According to DFT-PBEsol, SnGe (#119) has a cell volume of 90.41 Å³ and a number of formula units Z of 2.
According to DFT-r2SCAN, Ni4NdSi (#65) has a cell volume (12 atoms) of 165.8 Å³.
At the vdW-DF3-opt1 level, ZrSrP2O8 (#147) (remark: doubtful: this method may have relaxed the cell to another structure than the given one) shows a cell volume (Z = 1) of 161.9 Å³ and a volume per atom of 13.49 Å³.
At the DFT-PBEsol level, cubic perovskite WSrO3 shows a cell volume (5 atoms) of 62.23 Å³.
According to PET-MAD-S 1.6 (machine-learned potential), Hf2S2TeSe (Imm2) has a cell volume of 626.2 Å³ and a number of formula units Z of 4.
At the DFT-PBEsol level, GaIn3AsN3 (#6) shows a cell volume of 270.0 Å³ and a number of atoms in the cell of 16.
According to PBE+rVV10L, CaSrHg2 (Fm-3m) has a cell volume of 466.9 Å³ and a number of atoms in the cell of 16.
At the DFT-r2SCAN level, MgHfIrAl (F-43m) shows a cell volume (Z = 4) of 260.6 Å³ and a volume per atom of 16.29 Å³.
At the r2SCAN+rVV10 level, Ga5Zn4CsTe3Se3S6 (#1) shows a cell volume (22 atoms) of 542.7 Å³.
At the PET-MAD-S 1.6 (machine-learned potential) level, HfRu2As2 (I4/mmm) shows a cell volume of 162.5 Å³ and a number of formula units Z of 2.
According to r2SCAN+SOC, Al4CuPtRu2 (#21) has a cell volume (16 atoms) of 218.1 Å³.
According to DFT-r2SCAN, La2Si6O15 (R-3c) has a cell volume (hexagonal axes, Z = 6) of 1877 Å³.
At the DFT-r2SCAN level, VMo2C2 (Cmc21) shows a cell volume of 668.4 Å³, a number of formula units Z of 12 and a volume per atom of 11.14 Å³.
According to DFT-r2SCAN, AgRb3H4 (#44) has a cell volume of 352.8 Å³ and a number of formula units Z of 2.
At the r2SCAN+rVV10 level, Bi2InTe (#166) shows a cell volume (hexagonal axes) of 377.0 Å³ and a number of formula units Z of 3.
At the DFT-PBEsol level, Ag2PbS2 (#164) shows a cell volume of 106.5 Å³ and a number of atoms in the cell of 5.
At the DFT-r2SCAN level, MnPd2 (Pnma) shows a cell volume of 178.2 Å³ and a number of formula units Z of 4.
At the GFN1-xTB (tight binding) level, Ga4As3Sb (#121) shows a cell volume of 404.2 Å³, a number of formula units Z of 2 and a volume per atom of 25.26 Å³.
According to DFT-r2SCAN, MgCoB4 (Pbam) has a cell volume (Z = 4) of 201.6 Å³ and a volume per atom of 8.400 Å³.
At the r2SCAN+U level, fenaksite (FeNaKSi4O10) shows a cell volume of 467.8 Å³ and a number of atoms in the cell of 34.
According to PET-OMat-S (machine-learned potential), ordered Mo0.5W0.5Si2 (#65) has a cell volume of 163.5 Å³ and a number of atoms in the cell of 12.
According to DFT-PBEsol, Pt has a cell volume (4 atoms) of 60.16 Å³ and a volume per atom of 15.04 Å³.
According to r2SCAN+U, Tc2NiO5 (#9) has a cell volume of 349.8 Å³ and a number of atoms in the cell of 32.
At the DFT-r2SCAN level, MgSi5 (P31m) shows a cell volume of 1431 Å³, a number of atoms in the cell of 72 and a volume per atom of 19.88 Å³.
At the DFT-HSE06 level, BeAgAuGeS4 (I-4) shows a cell volume (16 atoms) of 314.5 Å³.
At the DFT-PBE level, A-La2O3 shows a cell volume (5 atoms) of 84.24 Å³.
At the DFT-r2SCAN level, VO2 (#225) shows a cell volume (Z = 4) of 104.5 Å³ and a volume per atom of 8.712 Å³.
According to DFT-r2SCAN, LiNaBF5 (#15) has a cell volume of 362.9 Å³, a number of atoms in the cell of 32 and a volume per atom of 11.34 Å³.
At the DFT-r2SCAN level, RuZrK2O6 (#38) shows a cell volume (Z = 2) of 307.1 Å³.
According to rVV10, In3Se4 (#166) has a cell volume (hexagonal axes) of 555.8 Å³, a number of formula units Z of 3 and a volume per atom of 26.46 Å³.
According to DFT-HSE06, ordered MgSn0.5Si0.5As2 (#82) has a cell volume of 408.0 Å³ and a number of atoms in the cell of 16.
According to SCAN, MoP (#187) has a cell volume (2 atoms) of 28.67 Å³.